We ran HISS on BInPSb (R3m, No. 160) and found that its unit cell volume (hexagonal axes) is 506.2 Å³ and its number of formula units Z is 6. We ran LDA+U on CuAuClI (Pmm2) and found that its unit cell volume (4 atoms) is 97.76 Å³. We ran GGA-PBEsol on IrAlO4 (Pmmn) and found that its unit cell volume (Z = 4) is 234.1 Å³. When SnTe2Zn (P4/mmm, No. 123) is calculated with LDA, the unit cell volume is 98.36 Å³ and the number of formula units Z is 1.